DFT results

## TaN in P63/mmc
DFT-r2SCAN results
unit-cell volume: 86.13 Å³
number of formula units Z: 4